{"formula": "AuMn2Ge", "sg": "P4/mmm", "xc": "WC", "remark": "doubtful: the result may owe much to the strain of another method's geometry; other calculations of this phase find no net moment", "net moment m per formula unit [μ_B]": 7.18}
{"formula": "Cd4NaAs3", "sg": "P-3m1", "xc": "r2SCAN meta-GGA", "net moment m per formula unit [μ_B]": 0.00}